Calculated properties

When Cs<sub>2</sub>CdGe<sub>3</sub>S<sub>8</sub> (space group P2<sub>1</sub>2<sub>1</sub>2<sub>1</sub>) (on the r2SCAN+rVV10 structure) is calculated with HSE06, the calculated least direct gap is 3.42 eV. Experiment gives Cs2CdGe3S8 (P212121) a band gap of 3.38 eV (orthorhombic).
We ran HSE06 on K<sub>2</sub>SnI<sub>2</sub>Cl<sub>2</sub> (space group C2/m) and found that its calculated least direct gap is 3.08 eV, its calculated band gap with spin-orbit coupling is 2.82 eV and its calculated least direct gap with spin-orbit coupling is 2.96 eV.